Q: What does r2SCAN+U give for ZnMn3O7 (zinc manganese oxide) (space group R-3, no. 148) (at T = 600 K)?
A: The 50% thermal conductivity accumulation frequency is 82 1/cm and the 90% thermal conductivity accumulation frequency is 201 1/cm.

Task: estimate the r2SCAN+U result for Ac3Zn2MnO9 (space group P-3m1).
Answer: theoretical energy gap 0.00 eV

Q: What does r2SCAN with spin–orbit coupling give for holes in Ba3WO6 (space group R-3) (remark: The holes are so heavy that they may hop rather than move in bands, which the calculation assumes)?
A: The thermopower at 900 K for a doping level of 1e+18 cm⁻³ is 882 μV K⁻¹, the thermopower at 900 K for a doping level of 1e+19 cm⁻³ is 684 μV K⁻¹, the thermopower at 900 K for a doping level of 1e+20 cm⁻³ is 486 μV K⁻¹ and the thermopower at 900 K for a doping level of 1e+21 cm⁻³ is 288 μV K⁻¹.

Q: What does r²SCAN give for Tb3CrSe6 (terbium chromium selenide) (space group Pnnm, no. 58) (remark: 4f levels left out)?
A: The energy above the convex hull is 6 meV/atom, the calculated density is 7.22 g/cc and the non-4f contribution to the total magnetic moment is 3 μB per formula unit.

Q: What does HSE06 give for Li2Mg2(SO4)3 (space group Pbcn, no. 60)?
A: The theoretical energy gap is 7.77 eV.

Task: estimate the r2SCAN+rVV10 result for Y3Bi2Te (space group P-3m1).
Answer: barycentre of the filled part of the Te 5s band referenced to the Fermi energy -12.84 eV, n(Te 5p) per atom summed over filled states 4.6 and barycentre of the filled part of the Te 5p band referenced to the Fermi energy -4.55 eV

Q: What does r2SCAN+U+rVV10 give for CrF5 (space group P21)?
A: The electron density-of-states effective mass is 16 mₑ, the N_C (300 K) is 1.6e+21 per cm³, the energy offset of the next same-spin conduction band is 0.00 eV, the hole effective mass is 15 mₑ, the density of states effective mass of holes is 15 mₑ and the 300 K effective density of valence-band states N_V is 1.5e+21 per cm³.

Q: What does r²SCAN give for Sc4As3P (space group Cmmm, no. 65)?
A: The Bader volume averaged over Sc sites is 10.9 Å3, the Bader volume averaged over As sites is 29.5 Å3 and the Bader volume averaged over P sites is 28.4 Å3.

Q: What does r2SCAN+rVV10 give for LaGeSb (space group Cmcm)?
A: The colour parameter L* is 74, the a* coordinate in CIELAB color space is 1, the color parameter b* is 2 and the chroma C* is 2.

Task: estimate the r²SCAN result for MgHgZn2Te4 (magnesium mercury zinc telluride) (space group Amm2, no. 38).
Answer: formation energy per atom -0.58 eV per atom

Task: estimate the r2SCAN+U result for LiCoAlF6 (space group P42nm).
Answer: Curie-Weiss temperature θ_CW -0.98 K

Task: estimate the r2SCAN shifted to the HSE06 gap result for Na2ZnGaF8 (sodium zinc gallium fluoride) (space group Cmmm, no. 65).
Answer: theoretical absorption onset relative to the band gap 0.01 eV, threshold energy for direct absorption of 10 per micrometer 1.82 eV, absorption coefficient at 589 nm from direct transitions 5.0 per μm and theoretical maximum power conversion efficiency of a 0.5 μm thick solar cell from direct absorption 28.2 %

Q: What does SevenNet-l3i5 (machine-learned potential) give for W2Ir3Ni3 (space group P-6m2)?
A: The formation energy per atom is -0.22 eV per atom.

Q: What does PBEsol give for neutral v_N (site 1 of 4) in Mg2SnSiN4 (space group P2_1, no. 4) (supercell size: 32 atoms)?
A: The theoretical largest energy gap near the Fermi level is 1.600 eV and the theoretical HOMO-LUMO gap is 0.034 eV.

Q: What does r2SCAN with HSE06 band edges give for the VN/ZnSe(001) metal-semiconductor junction (remark: this method failed a lab check: a barrier's change between two contacts on one III–V crystal; this method failed a lab check: a barrier's change between two nitrides or other such compounds on Si or Ge)?
A: The n-SBH is 1.19 eV and the p-SBH is 1.10 eV.

Q: What does r2SCAN+rVV10 give for Bi2B9S9 (space group P-3m1)?
A: The theoretical energy gap is 0.36 eV.

Q: What does r²SCAN give for MoCr2Si (molybdenum chromium silicide) (space group Ama2, no. 40)?
A: The largest sphere-integrated spin magnetisation is 1.83 Bohr magnetons.

Task: estimate the GAM result for LaPdMnGe2 (lanthanum palladium manganese germanide) (space group I-4m2, no. 119).
Answer: density of states within about 0.2 eV of the Fermi energy 0.452 states/eV per atom, spin polarization near E_F -14.03 % and highest spin moment of any atom 3.914 Bohr magnetons

Q: What does r²SCAN give for RbScTi2O6 (space group C2/c)?
A: The conduction-band effective mass along b is 2.1 mₑ, the effective mass of conduction electrons along a direction inclined 9° to the reciprocal lattice vector a* is 2.2 mₑ and the conduction-band effective mass at 9° from the c axis is 3.4 mₑ.

Task: estimate the r2SCAN+rVV10 result for HgGa4Sb4Te (space group R3m, no. 160).
Answer: vibrational free energy F_vib at T = 50 K 23 meV/atom, vibrational free energy F_vib at T = 100 K 16 meV/atom, vibrational free energy F_vib at T = 200 K -10 meV/atom, vibrational free energy F_vib at T = 298 K -48 meV/atom, vibrational free energy F_vib at T = 600 K -207 meV/atom and vibrational free energy F_vib at T = 1000 K -479 meV/atom

Task: estimate the r²SCAN result for Na4NpO4(OH)3·2H2O (space group P-1).
Answer: principal component of the electric field gradient at the neptunium site -68.9 ×10²¹ V/m² and Np quadrupolar asymmetry parameter η_Q 0.47

Task: estimate the r²SCAN result for huntite-type GdGa3(BO3)4.
Answer: μ_Gd 6.89 Bohr magnetons

Task: estimate the r2SCAN+U+rVV10 result for CsTlFe2Cl6 (cesium thallium iron chloride) (space group C2/c, no. 15).
Answer: energy above the convex hull 109 meV/atom, calculated density 3.66 g/cc and formation energy with SOC -1.354 eV per atom

Task: estimate the r2SCAN+rVV10 result for WMoTe3Se (space group P3m1, no. 156).
Answer: ω_max 296 1/cm, average phonon frequency 162 1/cm, T_D derived from the average phonon frequency 311 K, width of the largest phonon bandgap 0 1/cm, E_ZPE 30.2 meV/atom and isochoric specific heat capacity (298 K) 0.190 J g⁻¹ K⁻¹